Simulation summary

compound  symmetry  functional  smallest vertical gap relative to the band gap Eg, both from DD-r2SCANH [eV]
cubic La3Sb5O12  I-43m, cubic  DD-r2SCANH with spin-orbit coupling  0.02
Bi(IO3)(SO4)  P21/c  DD-r2SCANH with spin-orbit coupling  0.00